SnGe4Te4Se (R3m), Li on Sn's site by a hydrogen-like model (on r²SCAN's band mass) (remark: a hydrogen-like estimate) => acceptor ionization energy ΔE_A from the valence band edge 0.00 eV, deepest defect level measured from the nearest band edge 0.00 eV